Simulation summary

When BiSiTe<sub>3</sub> (P-31m) is calculated with r²SCAN+rVV10, the phonon cut-off frequency ν<sub>max</sub> is 496 cm-1, the average phonon frequency is 136 cm-1, the Debye temperature from the mean phonon frequency is 261 K, the maximum phonon gap width Δω<sub>max</sub> is 139 cm-1, the ZPE is 25.3 meV per atom and the heat capacity per unit mass at constant volume and 298 K is 0.190 J/g·K.

We ran r2SCAN on Nb<sub>4</sub>Cr<sub>3</sub>Ru (Pmmm) and found that its real permittivity ε′ at 633 nm is 9.6 and its ε<sub>2</sub> at 633 nm is 33.

We ran vdW-DF3-opt1 on V<sub>2</sub>AuAl (I4/mmm) and found that its formation energy from the elements is -0.26 eV per atom.

When K<sub>6</sub>InTe<sub>4</sub>Cl (P6<sub>3</sub>mc) is calculated with r²SCAN+rVV10, the bulk elastic modulus is 16 GPa.

When TiPdPb (F-43m) is calculated with PBEsol, the formation energy from the elements is -0.33 eV per atom.

When Ba<sub>2</sub>Y<sub>2</sub>O<sub>5</sub>(001) (C2/m) (half a plane of O termination above Ba) is calculated with r2SCAN, the surface formation energy is 0.68 J/m^2.

When Ag2HgSiS4 (Pmn21) is calculated with r2SCAN, the electron effective mass m* is 0.20 m0.

When CsTlTiBr6 (P312) is calculated with r²SCAN+rVV10, the formation energy from the elements is -1.38 eV per atom.

We ran r²SCAN+rVV10 on LaAuBi<sub>2</sub> (P4/nmm) and found that its real permittivity ε′ at 633 nm is -3.5 and its ε<sub>2</sub> at 633 nm is 26.

When ScMnAsO(100) (P4/nmm) (ScMnAsO termination above ScMnAsO) is calculated with r2SCAN, the work function φ is 3.33 eV.

We ran r²SCAN+rVV10 on Si<sub>2</sub>Te (Cmcm) and found that its EFG tensor eigenvalue V<sub>zz</sub> for Te is -65.7 ×10²¹ V/m² and its asymmetry parameter of the electric field gradient at Te is 0.36.

We ran r2SCAN on BaVO2(SeO3)F (Pbca) and found that its ΔE<sub>hull</sub> is 0.0 meV per atom, its crystal binding energy relative to isolated atoms is 5.10 eV per atom and its calculated density is 4.36 g/cc.